According to r2SCAN+rVV10, amorphous 76HfO₂–24TiO₂ (mol%) (remark: a learned potential made the glass) has a volumetric mass density of 8.23 g/cm^3. At the DFT (r2SCAN) level, La2Sn (space group I4/mmm) shows an absorption cross section per unit volume of a small sphere in water from 400 to 700 nm of 13 μm²/μm³ and an absorption cross section per unit volume of a small sphere in water from 700 to 1350 nm of 4.6 μm²/μm³. According to DFT (PBEsol), a (100) thin film of Pd₇Ni₅ (around 11 angstroms thick, outermost nickel swapped out for copper) has a ⟨dNN⟩ of 2.535 Å, a thickness between the outermost atoms of 9.240 Å and a nearest-neighbor distance between a substituted site and the rest of the film of 2.488 Å. According to hybrid DFT (HSE06), selenium-site nitrogen next to hydrogen at an interstitial site in 2H-WSe₂ has a binding energy of the complex ((N_{Se}–Hᵢ)⁰ formed from N_{Se}⁻¹ + Hᵢ⁺¹, positive = bound) of 2.26 eV. At the DFT (r2SCAN) level, Ta substituting for Sc in thortveitite (Sc2Si2O7) (space group C2/m) (1 in 6) shows a total spin magnetic moment of the cell of 2 μB. At the r2SCAN+U level, triclinic CaVO₃ (space group #2) shows an effective density of states at the valence band edge at 300 K of 3.3e+20 cm⁻³, an energy separation to the next valence band of the same spin of 0.03 eV and a depth of the opposite-spin valence-band top below the VBM of 1.75 eV. According to r2SCAN+rVV10, tetragonal ordered Ga₀.₅Al₀.₅Sb₀.₇₅As₀.₂₅ (space group #115) has an atomic volume of 27.1 Å³/atom. At the r2SCAN+U+rVV10 level, triclinic KCrSn₂Cl₈ (space group #2) shows a hole eff. mass (5° from c) of 1.8 mₑ, a hole effective mass at 15° from the normal to the ac plane of 3.8 mₑ and a hole mass 22° off the bc-plane normal of 12 mₑ. According to r2SCAN+rVV10 shifted to the HSE06 gap, rhombohedral CH₆F₆N₃P (space group #166) has a long-wavelength refractive index of 1.48, a clamped-ion dielectric permittivity ε(∞) of 2.18, a refractive index at 589 nm of 1.49, a long-wavelength birefringence of 0.118, a refractive-index anisotropy at 589 nm of 0.125 and a reciprocal dispersive power of 73. According to r2SCAN+rVV10, monoclinic Tl₃NdSb₂Se₆ (space group #12) (remark: 4f levels left out) has an energy above hull (E_hull) of 8 meV atom⁻¹, a crystal density of 7.04 g/cm^3 and a spin-orbit-corrected formation energy per atom of -0.748 eV/atom. According to hybrid DFT (HSE06), CuAl3P2Se2 (space group P-4m2) has a calculated smallest direct band-gap energy Eg,dir of 1.91 eV and a calculated SOC-corrected band gap of 1.90 eV. At the r2SCAN+rVV10 with HSE06 band edges level, the platinum self-interstitial in hexagonal PtO₂ (space group #186) (μi fixed by the host's decomposition phases) (remark: further charges may be stable) shows an E_form at the VBM (q = +1) of 3.17 eV and an E_form at the VBM (q = 0) of 5.22 eV. At the WC level, rhombohedral Rh₂Pd₃ (space group #166) (-0.8% axial strain in the [1-100] direction) shows an electronic DOS in a window of about ±0.2 eV centered on the Fermi energy of 1.712 states/eV per atom. According to DFT (r2SCAN), tetragonal Ag₂RhIn (space group #123) has an absorption cross section per unit volume of a small sphere in water from 400 to 700 nm of 16 μm²/μm³ and an absorption cross section per unit volume of a small sphere in water from 700 to 1350 nm of 6.0 μm²/μm³. According to DFT (r2SCAN), Dy2W3O12 (space group C2/c) (at 600 K) has a κL of 1.3 W/m-K, a phonon thermal conductivity of the isotopically pure crystal of 1.3 W/m-K, a lattice thermal conductivity including grain-boundary scattering (100 nm grains) of 1.2 W/m-K, a phonon thermal diffusivity Dph of 0.46 mm²/s, a volumetric heat capacity at constant volume of 2.80 MJ/(m³ K) and a specific-heat-weighted anharmonic phonon linewidth in percent of frequency of 5.5. At the DFT (r2SCAN) level, tetragonal Ba₄HfNb₉O₁₈ (space group #123) shows a Vzz(Hf) of -0.26 ×10²¹ V/m², a quadrupole asymmetry parameter for hafnium of 0.00, a Hf NQCC (absolute value) of 21.3 MHz and a maximum hafnium nuclear quadrupole resonance (NQR) frequency of 4.56 MHz.